| formula | symmetry | system | method | remark | result |
|---|---|---|---|---|---|
| Al3Cu2Ca | Cmcm, no. 63 | - | DFT-r2SCAN | - | number of 3d electrons per copper atom in filled states 9.7; normalized first moment of the occupied Cu 3d projected density of states about EF -3.92 eV; number of 3p electrons per aluminum atom in filled states 2.7; normalized first moment of the occupied Al 3p projected density of states about EF -3.25 eV |
| Li2PaWO6 | P-1 | - | DFT-r2SCAN | - | current spin polarization 100 % |
| Sc5IrPd2 | I4/mcm | - | DFT-r2SCAN | - | N(EF) with SOC 0.86 per eV per atom |
| Sc4AgZn2Al | C2 | - | BEEF-vdW | doubtful: it includes the strain energy of another functional's geometry | formation energy per atom -0.35 eV/atom |
| Ti3Ru4Ga | R-3m | - | DFT-r2SCAN | - | volume 14.1 A^3/atom |
| MgCsPS4 | P2_1/m, no. 11 | - | r²SCAN+rVV10 | - | E_above_hull 18 meV atom⁻¹; cohesion energy 3.71 eV/atom; volumetric mass density 3.00 g/cm³ |
| Al2GaN3 | Cc, no. 9 | antisite N on the Al sublattice (N(Al)), 4a position (0.5, 0.08, 0.5), optimal growth conditions for forming this defect | r²SCAN with HSE06 band edges | further charges may be stable | ΔEf(q = +2) with the Fermi energy at the VBM 5.65 eV; ΔEf(q = +1) with the Fermi energy at the VBM 6.84 eV; ΔEf(q = 0) with the Fermi energy at the VBM 9.48 eV; ΔEf(q = -1) with the Fermi energy at the VBM 11.93 eV; ΔEf(q = -2) with the Fermi energy at the VBM 16.14 eV |
| TmZr2Pt2AgSn3 | P3m1 | carriers: holes | full matrix elements in PBEsol, on HSE06's bands | - | full-matrix-element hole mobility 110 cm² V⁻¹ s⁻¹ |
| Ag2GeTeS2 | Imm2 | - | HSE06 + spin-orbit coupling | - | intrinsic electrical conductivity in the a direction divided by the relaxation time at 600 K 0.00061 ×10¹⁸ per Ω m s; intrinsic electrical conductivity in the a direction divided by the relaxation time at 900 K 0.032 ×10¹⁸ per Ω m s; undoped electrical conductivity over relaxation time along the b axis at 600 K 9.3e-05 ×10¹⁸ per Ω m s; undoped electrical conductivity over relaxation time along the b axis at 900 K 0.0035 ×10¹⁸ per Ω m s; intrinsic σ/τ along c at 600 K 0.00023 ×10¹⁸ per Ω m s; intrinsic σ/τ along c at 900 K 0.0095 ×10¹⁸ per Ω m s |
| CdSnF6 | R-3 | - | DFT-r2SCAN | - | number of 4d electrons per cadmium atom in filled states 9.9; occupied Cd 4d band centre relative to the VBM -4.03 eV; number of 5s electrons per tin atom in filled states 0.5; occupied Sn 5s band centre relative to the VBM -5.44 eV; number of 5p electrons per tin atom in filled states 0.6; occupied Sn 5p band centre relative to the VBM -2.75 eV |
| LiU3O8 | Amm2 | - | r²SCAN+U | - | magnitude of ms(U) with SOC 0.83 μB |
| SnGa6Zn3 | Cmc2_1, no. 36 | - | DFT-r2SCAN | - | Vzz(Sn) -10.8 ×10²¹ V/m²; tin electric field gradient (EFG) asymmetry parameter 0.75 |
| U3ScCs2O12 | R-3m, no. 166 | - | DFT-r2SCAN | - | imaginary part of the interband dielectric function at 0.5 eV 1.9; imaginary part of the interband dielectric function at 0.75 eV 1.0; imaginary part of the interband dielectric function at 1 eV 0.44; imaginary part of the interband dielectric function at 1.25 eV 0.30; imaginary part of the interband dielectric function at 1.5 eV 0.41; imaginary part of the interband dielectric function at 2 eV 0.63 |
| Ba2Al7Si | P-4m2 | - | DFT-PBEsol | - | ρ(300 K) 28.0 μΩ-cm |
| W7Ta | P4/mmm, no. 123 | biaxial ε∥ = +2%, (100) plane | PET-MAD-S 1.6 (machine-learned potential) | - | energy difference ΔE with respect to the unstrained lattice 15.85 meV atom⁻¹; mean biaxial stress (tension positive) 7.623 GPa |
| Sn5Li2Cl12 | C2/m, no. 12 | - | r²SCAN+rVV10 | - | calculated energy band gap 2.37 eV |